DFT results

vdW-DF2 predicts that O<sub>2</sub>W [Fm-3m, cubic] has a unit cell volume of 129.0 Å³ and a number of atoms in the cell of 12.
PBEsol+D3 predicts that Mg<sub>2</sub>STe [P3m1, trigonal] has a unit cell volume of 109.5 Å³ and a number of formula units Z of 1.
r2SCAN meta-GGA predicts that Rb2LiScBr6 [Fm-3m] has a unit cell volume of 1234 Å³ and a number of atoms in the cell of 40.
DFT (PBE) predicts that N<sub>2</sub>TaV [P4/mmm, tetragonal] has a unit cell volume (4 atoms) of 39.68 Å³.
optB88-vdW predicts that half-Heusler PdSnTi has a unit cell volume of 243.3 Å³ and a number of formula units Z of 4.
r²SCAN+U gives Ba<sub>2</sub>F<sub>6</sub>Ni [Cmce, orthorhombic] a unit cell volume of 634.7 Å³, a number of formula units Z of 4 and a volume per atom of 17.63 Å³.
r2SCAN meta-GGA gives FrMnBr3 [P63/mmc] (remark: not the ground state) a unit cell volume of 342.8 Å³ and a number of atoms in the cell of 10.
r2SCAN meta-GGA gives Ti2Nb5 [R-3m] a unit cell volume (hexagonal axes, 21 atoms) of 372.0 Å³.